BaNiN (space group No. 123) by r²SCAN (remark: metallic, and in good metals electrons carry most of the heat) -> B/G 2.09, longitudinal speed of sound 4.85 km/s, v_t 2.62 km/s, average speed of sound 2.93 km/s, Debye temperature 324 K, glass limit of κ_lat 0.78 W/(m K)
Y12Ni6Ag (space group No. 204) by r²SCAN -> Ni–Ni nearest-neighbor distance 2.37 Å, shortest Y–Ni bond length 2.65 Å, shortest Y–Ag bond length 3.46 Å
h-TbInO3, with r2SCAN cell and atomic positions by PBE0 (remark: 4f levels left out) -> calculated band gap 4.24 eV
Sc2NiRu (space group P4/mmm) by r²SCAN -> E_form -0.57 eV per atom
Fe5Ni6Cu (space group No. 65), (010)-oriented surface, 15.8 Å thick by SevenNet-l3i5 (machine-learned potential) -> surface energy 2.09 J/m2
SrAu2O4 (space group No. 88), Au self-interstitial (Au_i) by r2SCAN with HSE06 band edges -> no. of unpaired electrons for defect charge +1 0.00, no. of unpaired electrons for defect charge 0 1, no. of unpaired electrons for defect charge -1 2
CuGaN2Se6 (space group No. 163) by rev-vdW-DF2 -> density of states N(E) averaged over approximately E_F ± 0.4 eV 0.321 states/eV per atom
Ba3CeCrS6 (space group No. 167) by r2SCAN+rVV10 -> magnetic moment on the cerium atom 0.97 μB